First-principles data

When ordered CaTe0.5Se0.5 (No. 123) is calculated with r²SCAN+rVV10 shifted to the HSE06 gap, the calculated absorption onset energy minus bandgap is 0.80 eV, the E_onset (direct absorption, α = 10/μm) is 3.67 eV, the optical absorption coefficient for vertical transitions at a wavelength of 589 nm is 0.00 per μm and the ideal solar cell efficiency η (thickness L = 0.5 μm, direct absorption) is 5.0 %. When orthorhombic ZrCaO3 (No. 62) is calculated with DFT-HSE06, the calculated bandgap energy is 5.70 eV. We ran DFT-r2SCAN on ZnNa2O2 (No. 14) and found that its linear pressure coefficient of Eg is 38.1 meV/GPa, its calculated volume deformation potential of the band gap aV is -2.55 eV, its calculated dE_g^dir/d ln V is -2.55 eV and its bulk modulus under hydrostatic loading is 66.9 GPa. We ran HSE12s on a CrNa2O4(100) slab (No. 121) (11.0 Å film) and found that its VBM depth below vacuum is 8.01 eV. When ZrScP2 (No. 166) is calculated with DFT-r2SCAN, the bulk elastic modulus is 121 GPa. When U4Li3KS12 (No. 204) is calculated with DFT-r2SCAN, the electron band mass is 7.60 m0. We ran DFT-PBEsol on Cu4InY3O8 (No. 166) and found that its isotropic shear modulus μ (Hill approximation) is 33.85 GPa, its Hill Young's modulus EH is 93.28 GPa, its c11 is 178.9 GPa, its c12 is 72.09 GPa, its c13 is 99.88 GPa and its c33 is 290.8 GPa. We ran r²SCAN+rVV10 with HSE06 band edges on orthorhombic Ba5Sb4(100) deposited on tetragonal MgF2(100) and found that its valence-band edge of Ba5Sb4 above that of MgF2 is 6.90 eV and its conduction-band edge of Ba5Sb4 above that of MgF2 is -2.02 eV. We ran HLE17 on ScYSrTe4 (No. 10) (+0.8% biaxial strain in the (001) plane) and found that its calculated smallest valence-to-conduction band gap at the same k-point is 1.183 eV. When Sc8P3NS3 (No. 166) is calculated with DFT-r2SCAN, the zz component of the S electric-field-gradient tensor in its principal axis system is 1.23 ×10²¹ V/m², the η of the EFG at S is 0.01, the magnitude of the S quadrupole coupling constant is 2.07 MHz and the highest-frequency S NQR line is 1.04 MHz. When electron carriers in InHgCuTe3 (No. 8) is calculated with r²SCAN + spin-orbit coupling (remark: The undoped crystal's own electrons and holes change the coefficient by 10 μV/K or more up to 10¹⁸ per cm³ at 300 K, up to 10¹⁸ at 600 K and up to 10¹⁹ at 900 K, and the second set's often at heavier doping and lower temperature too. Those values hang on the gap, and on giving electrons and holes the same relaxation time. r2SCAN usually makes a gap too narrow. HSE06 gives these bands a gap of 0.34 eV), the maximum PF/τ at 300 K is 3.8 ×10¹⁰ W/(m K² s), the maximum PF/τ at 600 K is 16 ×10¹⁰ W/(m K² s) and the maximum PF/τ at 900 K is 33 ×10¹⁰ W/(m K² s). We ran DFT-r2SCAN on SnNb4C2S (No. 187) and found that its absorption cross section per unit volume of a small sphere in water from 400 to 700 nm is 18 μm²/μm³ and its absorption cross section per unit volume of a small sphere in water from 700 to 1350 nm is 4.0 μm²/μm³. When a Cl atom occupying an O lattice site (Cl_O) in NbInO4 (No. 13) (site 4g at 0.24 0.12 0.6) is calculated with r²SCAN with HSE06 band edges, the number of unpaired electrons in the +1 charge state is 0.00, the number of unpaired electrons in the 0 charge state is 1 and the number of unpaired electrons in the -1 charge state is 0.00. When Ag5LaBa2S6 (No. 12) is calculated with DFT-r2SCAN, the electron band mass is 0.72 m0. When ScY3Mg2 (No. 123) (+3% uniaxial strain along [100], other dimensions held) is calculated with DFT-r2SCAN, the calculated bandgap energy is 0.00 eV. When Rh23FeNb8 (No. 123) is calculated with DFT-PBEsol, the density is 11.61 g/cm3, the ΔE vs. competing phases is 14 meV atom⁻¹ and the density of states at the Fermi level is 0.55 per eV per atom. When a SrPO3F(102) slab (No. 14) (F (out of SrPO2F) termination above SrPO2 (out of SrPO2F) and O) is calculated with DFT-r2SCAN, the surface energy is 0.45 J/m². We ran AM05 on Al2InC (No. 194) and found that its cell volume per atom is 14.6 A^3/atom. When Ti3MgN4 (No. 65) is calculated with DFT-r2SCAN, the bulk elastic modulus is 261 GPa. We ran DFT-HSE06 on DySrCsBr6 (No. 163) (remark: 4f levels left out) and found that its calculated smallest direct gap is 6.03 eV. When Ga2ZnTeSe3 (No. 1) is calculated with r²SCAN + spin-orbit coupling, the ΔSO is 0.52 eV, the SOC-induced valence-band spin splitting is 0.00 meV, the valence-band linear Rashba/Dresselhaus spin-splitting coefficient is 0.12 eV Å, the spin-splitting energy ΔE (CB) is 0.00 meV and the SOC-induced spin-splitting parameter α (conduction band) is 0.20 eV Å. We ran Boltzmann equation in PET-MAD, on a structure that the potential relaxed and DFT didn't on GaCo2Cu3O6 (No. 167) (temperature: 300) and found that its wave-like tunneling fraction of κL at 300 K from the Boltzmann transport equation with a machine learning potential is 1.23 %, its relative weight of the four-phonon channel in the scattering of phonons that carry heat, from MLIP-based Boltzmann transport at 300 K is 11.9 %, its MLIP-BTE mean free path Λ50 at 50% thermal conductivity accumulation at 300 K is 319.0 nm, its lattice thermal conductivity along the a axis at 300 K from the Boltzmann transport equation with a machine learning interatomic potential is 34.10 W/mK, its MLIP-BTE κl ∥ b at 300 K is 34.10 W/mK and its c-axis lattice thermal conductivity at 300 K from the Boltzmann transport equation with a machine-learned potential is 41.75 W/mK. When ordered Hf0.5Zr1.5Sb (No. 115) is calculated with DFT-r2SCAN, the N(EF) with SOC is 0.59 per eV per atom. We ran r²SCAN+rVV10 on a Zr5Mg2O12(10-4) slab (No. 2) and found that its surface energy is 1.35 J/m².